Computed values

compound & symmetry & functional & remark & result \\
\hline
Cs3Nb2AsSe11 & Cc & LDA & - & unit cell volume (Z = 4) 1958 Å³ \\
YMnCuAs$_2$ & I$\bar{4}$m2 & SevenNet-0 (machine-learned potential) & not the ground state & volume of the conventional unit cell 181.3 Å³; number of atoms in the cell 10 \\
Hf$_5$ZrSn$_2$Ge & Amm2 & r2SCAN & - & volume of the conventional unit cell 381.9 Å³; number of formula units Z 2 \\
BaBiMn$_3$AlO$_7$ & P31c & r2SCAN+U & - & unit cell volume (26 atoms) 380.1 Å³ \\
GeSi$_3$O$_8$ & C2/m & PET-MAD-S 1.6+D3(BJ) (machine-learned potential) & - & volume of the conventional unit cell 194.3 Å³; number of atoms in the cell 24; volume per atom 8.096 Å³ \\
PrPtSn & P-62m & r2SCAN & - & cell volume (Z = 3) 210.3 Å³ \\
Pd4Ag2MgZn & P4/mmm & PET-MAD-S 1.6 (machine-learned potential) & - & cell volume V 123.0 Å³; number of formula units Z 1 \\
GeBiSbTe4 & C2/m & rev-vdW-DF2 & - & unit cell volume 890.4 Å³; number of formula units Z 4; volume per atom 31.80 Å³ \\
hexagonal La$_2$O$_3$ & - & PBEsol & - & cell volume V 80.04 Å³; number of atoms in the cell 5 \\
CsLiZnAl$_2$Te$_5$ & P222$_1$ & HSE06+D3 & - & unit cell volume (Z = 2) 609.6 Å³; volume per atom 30.48 Å³ \\
RuO2 & I41/amd & r2SCAN & - & unit-cell volume (Z = 4) 143.8 Å³ \\
Ba$_4$Pt$_3$ & I$\bar{4}$3d & r2SCAN & - & cell volume 903.3 Å³; number of atoms in the cell 28; volume per atom 32.26 Å³ \\
Ta$_3$MoCo$_2$ & Fmm2 & PBE & - & cell volume V (24 atoms) 364.4 Å³ \\
Fe$_{13}$Ir$_3$ & P4/mmm & r2SCAN & - & unit-cell volume 199.4 Å³; number of formula units Z 1 \\
NiPdSb & P4/nmm & r2SCAN & - & unit-cell volume 97.74 Å³; number of formula units Z 2 \\
Sr(OH)F & Pmn2$_1$ & r2SCAN & - & unit cell volume 116.6 Å³; number of atoms in the cell 8 \\
Zr$_2$ON$_2$ & P$\bar{3}$m1 & r2SCAN & - & volume of the conventional unit cell (5 atoms) 60.50 Å³ \\
SnH3Cl & Cmc21 & PET-OMat-S+D3(BJ) (machine-learned potential) & - & unit cell volume (20 atoms) 351.9 Å³ \\
Mn$_5$Cu & Cmmm & PBEsol & - & unit cell volume 129.7 Å³; number of formula units Z 2 \\
zinc blende FeN & - & PBEsol & - & unit cell volume (Z = 4) 72.77 Å³; volume per atom 9.097 Å³ \\
CaAg$_2$ & P6/mmm & r2SCAN & - & conventional cell volume (Z = 1) 70.53 Å³ \\
BaCu$_3$ & R$\bar{3}$m & r2SCAN & - & volume of the unit cell (hexagonal axes, 12 atoms) 256.2 Å³ \\
SnCu$_2$Zn$_3$O$_6$ & P31m & HSE06 & - & unit cell volume (12 atoms) 152.7 Å³ \\
Pt2Cd2SeTe3 & I4/mmm & PET-MAD-S 1.6 (machine-learned potential) & - & cell volume V 376.1 Å³; number of atoms in the cell 16 \\
Ta$_6$NbC$_7$ & R$\bar{3}$m & LAK & - & conventional cell volume (hexagonal axes) 477.2 Å³; number of formula units Z 3; volume per atom 11.36 Å³ \\
BaSrZrNbO$_6$ & P4mm & r2SCAN & - & unit cell volume 140.3 Å³; number of formula units Z 1 \\
inverse perovskite Sc$_3$InN & - & r2SCAN & - & unit-cell volume 88.40 Å³; number of atoms in the cell 5; volume per atom 17.68 Å³ \\
Na2ZrS3 & C2/m & r2SCAN & - & conventional cell volume (Z = 4) 508.3 Å³ \\
Sb$_3$Se$_2$ & R$\bar{3}$m & HSE06 & - & cell volume (hexagonal axes, 15 atoms) 417.6 Å³ \\
Ni$_3$PtSi$_8$ & Pm$\bar{3}$m & vdW-DF-cx & - & unit cell volume 170.3 Å³; number of formula units Z 1 \\
CsLiWO$_4$ & I$\bar{4}$ & HSE06 & - & unit-cell volume (Z = 2) 312.4 Å³ \\
ZrF & P4$_2$/mmc & SevenNet-0 (machine-learned potential) & - & unit cell volume (Z = 2) 70.40 Å³ \\